Pu2ClF6 (space group Immm) by r2SCAN → sizes of spin moments (with spin-orbit coupling, Pu) 3.86 μB, net spin moment (with spin-orbit coupling) 8.67 μB per formula unit